Simulation summary

K3Cd2PtO6 (C2/m) by HSE06 -> computed E_g (one spin channel) 3.93 eV